Formula	Symmetry	Theory	Result
rhombohedral Sc4CoPdCu2	R-3m	r²SCAN	Sc–Cu nearest-neighbor distance 2.70 Å; Sc–Co nearest-neighbor distance 2.73 Å; Sc–Pd nearest-neighbor distance 2.82 Å
rhombohedral NaCdBr3	R-3	r²SCAN+rVV10	Cd–Br nearest-neighbor distance 2.75 Å; Na–Br nearest-neighbor distance 2.87 Å
monoclinic AgAuTe	C2/m	r²SCAN+rVV10	Au–Te nearest-neighbor distance 2.62 Å; Ag–Te nearest-neighbor distance 2.81 Å
tetragonal CuMgF4	I4/mcm	r²SCAN	Cu–F nearest-neighbor distance 1.90 Å; Mg–F nearest-neighbor distance 2.15 Å
monoclinic Ni2Pd3Cu4	C2/m	r²SCAN	nearest-neighbour Cu–Cu distance 2.56 Å; Ni–Cu nearest-neighbor distance 2.56 Å; Ni–Pd nearest-neighbor distance 2.57 Å; Pd–Cu nearest-neighbor distance 2.57 Å
KLaTiO4	P4/nmm	r²SCAN	Ti–O nearest-neighbor distance 1.74 Å; La–O nearest-neighbor distance 2.35 Å; K–O nearest-neighbor distance 2.72 Å
orthorhombic La2InAl5	Amm2	r²SCAN	nearest-neighbour Al–Al distance 2.75 Å; In–Al nearest-neighbor distance 2.89 Å; La–In nearest-neighbor distance 3.24 Å; La–Al nearest-neighbor distance 3.26 Å
NiHfON	P21/m	r²SCAN	Ni–N nearest-neighbor distance 1.92 Å; Hf–O nearest-neighbor distance 2.09 Å
tetragonal UCuPO	P4/nmm	r²SCAN	U–O nearest-neighbor distance 2.33 Å; Cu–P nearest-neighbor distance 2.37 Å
KHg2RuBr8	P-1	r²SCAN+rVV10	Ru–Br nearest-neighbor distance 2.49 Å; Hg–Br nearest-neighbor distance 2.60 Å; K–Br nearest-neighbor distance 3.16 Å
orthorhombic Sc2PdPtGa4	Amm2	r²SCAN	Pd–Ga nearest-neighbor distance 2.55 Å; Pt–Ga nearest-neighbor distance 2.56 Å; Sc–Pd nearest-neighbor distance 2.80 Å; Sc–Pt nearest-neighbor distance 2.80 Å
rhombohedral Li2BaCd2Ge2	R-3m	r²SCAN	Cd–Ge nearest-neighbor distance 2.70 Å; Li–Ge nearest-neighbor distance 2.74 Å; Ba–Ge nearest-neighbor distance 3.48 Å
monoclinic V2Cr4Al3C3	C2/c	r²SCAN	Cr–C nearest-neighbor distance 1.97 Å; V–C nearest-neighbor distance 1.99 Å; Cr–Al nearest-neighbor distance 2.68 Å
MgZrPdAu	F-43m	r²SCAN	Mg–Au nearest-neighbor distance 2.86 Å; Mg–Pd nearest-neighbor distance 2.86 Å; Zr–Pd nearest-neighbor distance 2.86 Å
Sr3Sb4	Fdd2	r²SCAN+rVV10	nearest-neighbour Sb–Sb distance 2.86 Å; Sr–Sb nearest-neighbor distance 3.38 Å
hexagonal UIr3B2	P6/mmm	r²SCAN	Ir–B nearest-neighbor distance 2.24 Å; U–B nearest-neighbor distance 3.13 Å